DFT results

SrMgPt2Ge2 (space group P-3m1) | DFT-r2SCAN (remark: metallic, and in good metals electrons carry most of the heat) | bulk over shear modulus 2.41 | longitudinal sound speed 3.96 km/s | transverse sound speed 2.05 km/s | mean sound speed 2.29 km/s | Debye temperature 251 K | minimum lattice thermal conductivity 0.61 W/(m K)
CaSnS3 (space group R-3) | DFT-r2SCAN | bulk over shear modulus 2.46 | longitudinal sound speed 5.25 km/s | transverse sound speed 2.70 km/s | mean sound speed 3.02 km/s | Debye temperature 312 K | minimum lattice thermal conductivity 0.71 W/(m K)
SnGeO4 (space group I4_1md) | DFT-r2SCAN | bulk over shear modulus 2.03 | longitudinal sound speed 7.40 km/s | transverse sound speed 4.03 km/s | mean sound speed 4.50 km/s | Debye temperature 608 K | minimum lattice thermal conductivity 1.8 W/(m K)
β-GaS (space group P63/mmc) | r²SCAN+rVV10 | bulk over shear modulus 1.60 | longitudinal sound speed 4.13 km/s | transverse sound speed 2.41 km/s | mean sound speed 2.67 km/s | Debye temperature 286 K | minimum lattice thermal conductivity 0.64 W/(m K); vs experiment: Debye temperature 215 K (hexagonal)
WPt2Au (space group P4/mmm) | DFT-r2SCAN (remark: metallic, and in good metals electrons carry most of the heat) | bulk over shear modulus 3.06 | longitudinal sound speed 4.07 km/s | transverse sound speed 1.94 km/s | mean sound speed 2.18 km/s | Debye temperature 259 K | minimum lattice thermal conductivity 0.70 W/(m K)
Sr3Ca3Ga4 (space group Amm2) | DFT-r2SCAN (remark: metallic, and in good metals electrons carry most of the heat) | bulk over shear modulus 2.94 | longitudinal sound speed 3.54 km/s | transverse sound speed 1.72 km/s | mean sound speed 1.93 km/s | Debye temperature 181 K | minimum lattice thermal conductivity 0.39 W/(m K)
Hf3Ni2Zn3 (space group P-62m) | DFT-r2SCAN (remark: metallic, and in good metals electrons carry most of the heat) | bulk over shear modulus 3.10 | longitudinal sound speed 4.20 km/s | transverse sound speed 1.99 km/s | mean sound speed 2.24 km/s | Debye temperature 264 K | minimum lattice thermal conductivity 0.71 W/(m K)
Se3S2 (space group Cc) | r²SCAN+rVV10 | bulk over shear modulus 2.40 | longitudinal sound speed 1.90 km/s | transverse sound speed 0.98 km/s | mean sound speed 1.10 km/s | Debye temperature 103 K | minimum lattice thermal conductivity 0.21 W/(m K)
ZrCuGeSb (space group P4/nmm) | DFT-r2SCAN (remark: metallic, and in good metals electrons carry most of the heat) | bulk over shear modulus 1.98 | longitudinal sound speed 4.80 km/s | transverse sound speed 2.64 km/s | mean sound speed 2.94 km/s | Debye temperature 329 K | minimum lattice thermal conductivity 0.79 W/(m K)
BaSr2MnSe4 (space group Cmcm) | r²SCAN+rVV10 | bulk over shear modulus 2.05 | longitudinal sound speed 3.87 km/s | transverse sound speed 2.11 km/s | mean sound speed 2.35 km/s | Debye temperature 225 K | minimum lattice thermal conductivity 0.47 W/(m K)
Hg5SeS4 (space group P3m1) | r²SCAN+rVV10 | bulk over shear modulus 4.63 | longitudinal sound speed 3.16 km/s | transverse sound speed 1.29 km/s | mean sound speed 1.47 km/s | Debye temperature 147 K | minimum lattice thermal conductivity 0.36 W/(m K)
Hf3Co2In3 (space group P-62m) | DFT-r2SCAN (remark: metallic, and in good metals electrons carry most of the heat) | bulk over shear modulus 1.77 | longitudinal sound speed 4.39 km/s | transverse sound speed 2.49 km/s | mean sound speed 2.77 km/s | Debye temperature 312 K | minimum lattice thermal conductivity 0.74 W/(m K)